Computed values

TiTaCo2Si2 in Amm2 by r2SCAN -> lowest optical phonon frequency at Γ (imaginary shown as negative) 93.14 cm-1